BaNiInF₇ (barium nickel indium fluoride) (C2/c, No. 15)
functional: PBE+U
remark: another spin order may be lower
net magnetic moment: 2.0 μB per formula unit

In₄S₃ (indium sulfide) (Pnnm, No. 58)
functional: r2SCAN+rVV10
total magnetic moment: 0.00 μB per formula unit

rocksalt gadolinium arsenide
functional: BLYP
remark: in its own antiferromagnetic order
total magnetization per formula unit: 0.00 μ_B

molybdenum dioxide (Pa3̄, No. 205)
functional: OFR2
remark: another spin order may be lower
magnetic moment: 1.99 μB per formula unit